1. Zr₂Rh₂BiSb (R3m): HSE06@PBE theoretical smallest direct gap 1.930 eV
2. ordered In₀.₇₅Ga₀.₂₅N (P3m1): r²SCAN elastic constant C33 274.0 GPa, elastic constant C44 54.22 GPa, Poisson's ratio (Hill average) 0.315, Vickers hardness (empirical estimate) 9.498 GPa, longitudinal speed of sound in a polycrystal 5.889 km/s, transverse speed of sound in a polycrystal 3.061 km/s
3. beryllium telluride (F4̄3m): PBEsol elastic constant C44 50.22 GPa, Poisson's ratio (Hill average) 0.225, longitudinal speed of sound in a polycrystal 4.724 km/s, transverse speed of sound in a polycrystal 2.815 km/s, elastic Debye temperature 330.6 K
4. NbMo2Te5I (R3m): r²SCAN+rVV10 density 7.34 g/cm³, energy above competing phases 31 meV/atom, cohesive energy 4.02 eV/atom